At the DFT (r2SCAN) level, Al₂SnO₄F₂ (space group Pnma) shows a mean Bader basin volume (Al) of 3.2 Å³, a mean Bader basin volume (Sn) of 12.4 Å³, a mean Bader basin volume (O) of 13.8 Å³ and a mean Bader basin volume (F) of 13.5 Å³.
At the r2SCAN+rVV10 level, LaPdScTe₃ (space group P2₁/m) shows a mean Bader basin volume (La) of 22.9 Å³, a mean Bader basin volume (Pd) of 20.4 Å³, a mean Bader basin volume (Sc) of 11.7 Å³ and a mean Bader basin volume (Te) of 35.9 Å³.
According to DFT (r2SCAN), Y4NiGe8 (space group Pmm2) has a mean Bader basin volume (Y) of 15.6 Å³, a mean Bader basin volume (Ni) of 14.3 Å³ and a mean Bader basin volume (Ge) of 23.3 Å³.
At the r2SCAN+U level, MnTi(BO₃)₂ (space group R3̄) shows a mean Bader basin volume (Mn) of 9.9 Å³, a mean Bader basin volume (Ti) of 6.8 Å³, a mean Bader basin volume (B) of 1.5 Å³ and a mean Bader basin volume (O) of 12.7 Å³.
According to DFT (r2SCAN), MgRh5Al4 (space group P4/mmm) has a mean Bader basin volume (Mg) of 5.0 Å³, a mean Bader basin volume (Rh) of 21.9 Å³ and a mean Bader basin volume (Al) of 5.1 Å³.
According to DFT (r2SCAN), Na₄ThNp₃S₈ (space group R3̄m) has a mean Bader basin volume (Na) of 9.4 Å³, a mean Bader basin volume (Th) of 21.4 Å³, a mean Bader basin volume (Np) of 21.4 Å³ and a mean Bader basin volume (S) of 32.6 Å³.
According to DFT (r2SCAN), Gd₂Zn(SO₄)₂(TeO₃)₂ (space group P1̄) has a mean Bader basin volume (Gd) of 14.3 Å³, a mean Bader basin volume (Zn) of 8.5 Å³, a mean Bader basin volume (Te) of 19.2 Å³, a mean Bader basin volume (S) of 3.5 Å³ and a mean Bader basin volume (O) of 15.0 Å³.
According to DFT (r2SCAN), scheelite-type NaLaW₂O₈ (space group I4̄) has a mean Bader basin volume (Na) of 8.6 Å³, a mean Bader basin volume (La) of 17.8 Å³, a mean Bader basin volume (W) of 10.2 Å³ and a mean Bader basin volume (O) of 14.9 Å³.